First-principles data

## P63/mmc Re(0001) on P42/mnm ZnF2(101)
r2SCAN+rVV10 results
shortest distance across: 2.18 Å
interface dipole: -0.56 eV

## Al5Ag (Pmmm)
r2SCAN+SOC results
volume: 16 Å³/atom